First-principles data

[PET-MAD-S 1.6 (machine-learned potential)] Cd3Hg5Te8 (R3m, no. 160): unit cell volume (hexagonal axes, 48 atoms) = 1700 Å³
[r2SCAN meta-GGA] MgLaLuSiO6 (R3, no. 146): conventional cell volume (hexagonal axes, Z = 3) = 320.5 Å³, volume per atom = 10.68 Å³
[r2SCAN+rVV10] PtIrSi (P4/nmm, no. 129): unit cell volume (Z = 2) = 88.55 Å³
[DFT (PBE)] TaGe (F-43m): conventional cell volume = 201.4 Å³, number of atoms in the cell = 8
[r2SCAN+D3(BJ)] SrYGa4 (F-43m, no. 216): conventional cell volume (24 atoms) = 489.4 Å³
[DFT (PBEsol)] half-Heusler DyPtSb: unit cell volume = 279.2 Å³, number of atoms in the cell = 12, volume per atom = 23.27 Å³
[DFT-LDA] Ba2MgAl2As4 (C2/m): volume of the conventional unit cell (18 atoms) = 437.2 Å³
[r2SCAN meta-GGA] PbZr3O8 (I-42m, no. 121): unit cell volume (Z = 2) = 281.8 Å³
[PET-OMat-S (machine-learned potential)] SrCuO6I (P-31c, no. 163): cell volume (18 atoms) = 254.9 Å³
[DFT (PBEsol)] K2Sb2ZrS6 (P-3): volume of the conventional unit cell (11 atoms) = 291.3 Å³, volume per atom = 26.49 Å³
[r2SCAN meta-GGA] Cr3Ni3Pd (Cmmm, no. 65): unit cell volume = 344.4 Å³, number of atoms in the cell = 28
[r2SCAN+rVV10] carbon diselenide (P-3m1, no. 164): cell volume V = 50.36 Å³, number of formula units Z = 1
[r2SCAN meta-GGA] tetragonal thorium dicarbide (P42/mmc, no. 131): unit cell volume (6 atoms) = 96.36 Å³
[MACE-MPA-0 (machine-learned potential)] AgBi2Sb (Pmmm): cell volume V (Z = 1) = 119.2 Å³
[r2SCAN meta-GGA] magnesium monoxide (P63/m, no. 176): conventional cell volume = 170.6 Å³, number of formula units Z = 6
[DFT (PBE)] ZrAu2 (I4/mmm, no. 139): unit cell volume (6 atoms) = 114.5 Å³, volume per atom = 19.08 Å³
[PET-OMAD-S (machine-learned potential)] Ti2Ta5Mo (I4/mmm, no. 139): cell volume V (16 atoms) = 270.2 Å³
[DFT (PBE)] fcc titanium: unit-cell volume (4 atoms) = 69.15 Å³
[PET-OMAD-S (machine-learned potential)] CdHgTeSe (R3m, no. 160): unit cell volume (hexagonal axes) = 377.6 Å³, number of formula units Z = 3
[B3LYP] ferroelectric tin hexathiohypodiphosphate (remark: it relaxed far from the starting structure): volume of the unit cell = 907.6 Å³, number of atoms in the cell = 20, volume per atom = 45.38 Å³
[PET-OMAD-S (machine-learned potential)] ZrSeS (Imma, no. 74): cell volume V (Z = 8) = 567.8 Å³, volume per atom = 23.66 Å³
[SevenNet-l3i5 (machine-learned potential)] Li2CdIn (F-43m): unit cell volume = 313.0 Å³, number of formula units Z = 4, volume per atom = 19.56 Å³
[rMS-RPBEl] Y2HfN3 (I4/mmm): volume of the conventional unit cell (12 atoms) = 162.7 Å³, volume per atom = 13.56 Å³
[DFT (PBEsol)] Pb5C2Ge3 (R3m): volume of the conventional unit cell (hexagonal axes, 30 atoms) = 783.7 Å³
[r2SCAN+rVV10] GeTiS2Te2 (P-3m1): volume of the unit cell = 139.3 Å³, number of formula units Z = 1
[PET-OMAD-S (machine-learned potential)] In4PAsSb2 (Fmm2, no. 42): unit-cell volume (32 atoms) = 976.2 Å³
[DFT (PBEsol)] Y8ZnAl2 (C2/m, no. 12): unit cell volume = 586.6 Å³, number of atoms in the cell = 22
[r2SCAN meta-GGA] Rb3AsO3 (P213): unit cell volume (Z = 4) = 624.7 Å³, volume per atom = 22.31 Å³
[r2SCAN+U] MnTi3Sn2(PO4)6 (R3): unit cell volume (hexagonal axes) = 1420 Å³, number of formula units Z = 3
[rVV10] ZrTaSe2Te2 (C2/m, no. 12): volume of the conventional unit cell = 322.2 Å³, number of atoms in the cell = 12
[r2SCANh] NaCa6Ni3O12 (C2, no. 5): unit cell volume = 497.2 Å³, number of formula units Z = 2
[AM05] LaCuN3 (R-3m): unit-cell volume (hexagonal axes) = 174.3 Å³, number of formula units Z = 3